SrMgZnN2 (space group No. 12)
functional: r2SCAN
net moment per formula unit: 0.00 μB

V2WOs2Si (space group No. 123)
functional: PBEsol
net magnetic moment: 0.00 μB per formula unit

Li5VF8 (space group No. 65)
functional: r2SCAN
total magnetization: 2.00 μB per formula unit

perovskite HoScO3
functional: r2SCAN
remark: 4f moments left out
total spin moment: 0.00 μB per formula unit

Y3Co2Ge3 (space group No. 63)
functional: r2SCAN
total magnetic moment per formula unit: 0.00 μB

MgSnVO3F3 (space group No. 14)
functional: r2SCAN
remark: the magnetic order is undecided
magnetic moment per formula unit: 2.00 μB

Hf3Se4 (space group No. 65)
functional: r2SCAN
magnetic moment: 0.00 μB/formula unit

CaAl2Si2 (space group No. 164)
functional: r2SCAN+rVV10
magnetic moment per formula unit: 0.00 μB

RhCo3 (space group No. 187)
functional: PBEsol
total magnetic moment: 5.52 μB/formula unit

RbNaPb2Se3 (space group No. 2)
functional: r2SCAN
net moment: 0.00 μB/formula unit

CrMoIr8 (space group P4/m)
functional: WC
remark: another spin order may be lower
net magnetic moment: 1.46 μB/formula unit

PmCd2Sn (space group P4/mmm)
functional: r2SCAN+rVV10
remark: 4f moments left out
net magnetic moment per f.u.: 0.00 μ_B

BaAu (space group No. 225)
functional: PBE
magnetic moment: 0.00 μB per formula unit

Sr3V2W2O12 (space group No. 123)
functional: r2SCAN+U
magnetic moment per formula unit: 0.74 μB

V2Sn3S6Se4 (space group No. 156)
functional: rev-vdW-DF2
remark: another spin order may be lower
total spin moment: 2.08 μB per formula unit

Mg3V2O5 (space group No. 12)
functional: r2SCANh
net moment: 0.00 μB/formula unit

AgHgGaSe3 (space group No. 9)
functional: r2SCAN+rVV10
net moment: 0.00 μB/formula unit

Sc2C (space group No. 164)
functional: r2SCAN
magnetic moment: 0.00 μB per formula unit

LaCo3Ga2 (space group No. 191)
functional: PBE
remark: other calculations of this phase find no net moment
total magnetization: 0.8 μB per formula unit

Na3SmBr6 (space group No. 148)
functional: r2SCAN
remark: other calculations of this phase find no net moment
magnetic moment: 5.00 μB/formula unit

CuV2Te4 (space group C2/m)
functional: r2SCAN+rVV10
remark: the magnetic order is undecided
total magnetization: 3.82 μB per formula unit

MoAu5 (space group No. 189)
functional: r2SCAN
remark: another spin order may be lower
magnetic moment per formula unit: 1.09 μB

Pd3Ni2 (space group No. 15)
functional: r2SCAN
net magnetic moment per f.u.: 2.70 μ_B

SrPd4F12 (space group No. 204)
functional: r2SCAN
magnetic moment per formula unit: 0.00 μB